Simulation summary

## Ga3In2N4Sb (space group Cm, no. 8)
r2SCAN results
unit cell volume: 314.3 Å³
number of formula units Z: 2

## Zn4InAlO7 (space group P63/mmc, no. 194)
MACE-MPA-0 (machine-learned potential) results
unit cell volume (26 atoms): 312.6 Å³
volume per atom: 12.02 Å³

## Cm2Mo3Si4 (space group P21/c, no. 14)
r2SCAN results
conventional cell volume (18 atoms): 306.9 Å³

## Cu3Au-type Ni3Mn
PBEsol results
conventional cell volume: 43.01 Å³
number of atoms in the cell: 4

## W4Al3 (space group I4/mmm, no. 139)
MS0 results
unit cell volume: 213.5 Å³
number of formula units Z: 2
volume per atom: 15.25 Å³

## ZnBeGe2N4 (space group Pc)
r2SCAN results
volume of the conventional unit cell (16 atoms): 164.8 Å³
volume per atom: 10.30 Å³

## Ba2V2Te2O11 (space group P21/m)
AM05 results
cell volume: 557.3 Å³
number of atoms in the cell: 34

## calcium zirconium trioxide (space group R-3c, no. 167)
r2SCAN results
unit cell volume (hexagonal axes): 396.3 Å³
number of formula units Z: 6
volume per atom: 13.21 Å³

## gamma-Ni31Si12
rev-vdW-DF2 results
unit cell volume (43 atoms): 467.8 Å³

## alpha-Sn (space group Fd-3m)
LDA results
cell volume V: 274.9 Å³
number of atoms in the cell: 8

## OsAlO4 (space group P21/c, no. 14)
optPBE-vdW results
unit cell volume (12 atoms): 122.2 Å³

## ZnGa2ZrN4 (space group P3m1, no. 156)
HSE06 results
conventional cell volume: 94.56 Å³
number of formula units Z: 1